Compound  Space group  Functional  Result
rhombohedral SbGa4PAs4  R3m, no. 160  PBEsol  volume of the unit cell (hexagonal axes) 717.8 Å³; number of formula units Z 3
monoclinic AlFe5  C2/m, no. 12  r2SCAN  unit cell volume 143.2 Å³; number of formula units Z 2
monoclinic SnGeSi2O8  P2/m, no. 10  SevenNet-0 (machine-learned potential)  unit cell volume 230.8 Å³; number of formula units Z 2
ZrTiO4  I-4m2  PBEsol  volume of the conventional unit cell (12 atoms) 153.3 Å³
tetragonal TiTaC2  P4/mmm, no. 123  PBEsol  unit cell volume (4 atoms) 41.93 Å³
hexagonal GaTe  P6_3/mmc, no. 194  HSE06  unit cell volume 265.9 Å³; number of formula units Z 4
Sc2PdGa  Pmma  r2SCAN  conventional cell volume 146.6 Å³; number of formula units Z 2
orthorhombic WBi2O6  Pca2_1, no. 29  r2SCAN+D4  unit cell volume (36 atoms) 488.9 Å³
alpha-ThSi2-type LaSi2  I41/amd  MACE-MPA-0 (machine-learned potential)  cell volume V 256.9 Å³; number of formula units Z 4
tetragonal FeCuSmBaO5  P4mm, no. 99  r2SCAN  cell volume V (9 atoms) 117.5 Å³
AgCs2SbCl6 double perovskite  -  PBEsol  volume of the unit cell 1180 Å³; number of formula units Z 4; volume per atom 29.49 Å³
monoclinic NbTa11Se48I4  P2, no. 3  PBEsol  volume of the conventional unit cell (64 atoms) 1677 Å³
cubic Laves phase TaBe2  -  r2SCAN+SOC  unit cell volume (Z = 8) 275.1 Å³
LaCoInGaBi  P1  r2SCAN  volume of the conventional unit cell (15 atoms) 369.4 Å³
cubic In3AlPt4Ta4  P-43m, no. 215  r2SCAN+SOC  cell volume V 235.1 Å³; number of formula units Z 1; volume per atom 19.59 Å³
CsCl-type CsAu  Pm-3m  LDA  unit-cell volume (2 atoms) 66.26 Å³; volume per atom 33.13 Å³
monoclinic Pb2H2Cl4  P2_1/c, no. 14  LDA  unit cell volume (16 atoms) 373.5 Å³; volume per atom 23.35 Å³
orthorhombic AlNi6Mo5  Immm, no. 71  MACE-MPA-0 (machine-learned potential)  unit cell volume 312.8 Å³; number of atoms in the cell 24
hexagonal In5PdY3  P-62m, no. 189  PBEsol  unit cell volume 209.5 Å³; number of formula units Z 1
tetragonal TiHfN2  P4/nmm, no. 129  PBE  cell volume V 86.24 Å³; number of atoms in the cell 8
hexagonal Pd8YBaB2  P6/mmm, no. 191  r2SCAN  unit cell volume (Z = 1) 199.1 Å³
orthorhombic FeLuO3  -  r2SCAN  volume of the unit cell 217.8 Å³; number of formula units Z 4
WSe2  P63/mmc  PBE  unit cell volume (6 atoms) 145.7 Å³
hexagonal Ti4YN5  P6_3/mmc, no. 194  r2SCAN  volume of the conventional unit cell 206.2 Å³; number of formula units Z 2; volume per atom 10.31 Å³